crystal & symmetry & system & method & result \\
\hline
CsKZn2P2 & P-3m1, No. 164 & - & PET-OMat-S (machine-learned potential) & shear modulus (Hill average) 22.96 GPa; Young's modulus (Hill average) 56.56 GPa; elastic constant C11 100.2 GPa; elastic constant C12 28.03 GPa; elastic constant C13 9.58 GPa; elastic constant C33 48.13 GPa \\
ScGeO & P4/nmm, No. 129 & (0 0 1) face & r2SCAN & work function 5.0 eV \\
Ca3Cr2O7 & Cmc21 & - & r2SCAN+U & largest atomic moment 1.62 μB; magnetisation 0.00 T; lead of parallel spins over the best other order -24 meV per magnetic atom \\
BaCa2Ag & Cmcm, No. 63 & - & r2SCAN & mean Bader basin volume (Ba) 39.4 Å³; mean Bader basin volume (Ca) 29.7 Å³; mean Bader basin volume (Ag) 57.5 Å³ \\
Al3PAs2 & I-4m2 & - & SevenNet-0+D3(BJ) (machine-learned potential) & bulk modulus 82 GPa \\
Hf4FeCoP2 & Pm & - & r2SCAN & elastic constant (C11) 306 GPa; elastic constant (C12) 114 GPa; elastic constant (C13) 91.3 GPa; elastic constant (C22) 259 GPa; elastic constant (C23) 128 GPa; elastic constant (C33) 253 GPa \\
NdMn4Al8 & I4/mmm, No. 139 & - & r2SCAN & shear modulus 78 GPa; Young's modulus 182 GPa \\
alpha-SnS & Pnma & - & r2SCAN+rVV10 and r2SCAN & strongest infrared line 169 cm-1; strongest infrared line's intensity 537 km/mol; total infrared intensity 1448 km/mol; highest polar longitudinal frequency 287 cm-1 \\